DFT results

Li4Cl3Br (No. 221); DFT-r2SCAN; cell volume (8 atoms) 141.8 Å³
AlTeF (No. 2); r²SCAN+D3(BJ); volume of the unit cell (Z = 2) 135.8 Å³
Cs2V2TeSSe4 (P1); r²SCAN0; unit cell volume 319.8 Å³; number of formula units Z 1
PdTl2Se2 (No. 55); r²SCAN+rVV10; volume of the unit cell (10 atoms) 253.6 Å³; volume per atom 25.36 Å³
Nb5C2N3 (No. 187); WC; unit-cell volume 110.1 Å³; number of atoms in the cell 10
Au7Si (No. 225); MACE-MPA-0 (machine-learned potential); unit cell volume 571.4 Å³; number of formula units Z 4
Ga4Ba3Ge2 (No. 12); DFT-PBEsol; conventional cell volume 495.2 Å³; number of atoms in the cell 18
InYLi2O4 (No. 119); DFT-r2SCAN; volume of the conventional unit cell 187.2 Å³; number of formula units Z 2